CuRh2Zr (Fm-3m); optB86b-vdW; density of states N(E) averaged over approximately E_F ± 0.2 eV: 0.879 states/eV per atom; Fermi-surface average of v_F: 2.705 10⁵ m/s
CMo3N3Zr (P3m1); HSE; density of states N(E) averaged over approximately E_F ± 0.2 eV: 0.304 states/eV per atom
SrNiGaGe2 (I4mm), on the lattice of SrNiSnGe2; BLYP; density of states N(E) averaged over approximately E_F ± 0.2 eV: 0.417 states/eV per atom
CuIr8 (I4/mmm), (100) surface, 16.2 Å thick layer; HSE; density of states N(E) averaged over approximately E_F ± 0.2 eV: 0.841 states/eV per atom